formula, symmetry, functional, largest local spin moment inside an integration sphere [Bohr magnetons]
RbLiPaS3, P21/m, r2SCAN+rVV10, 0.89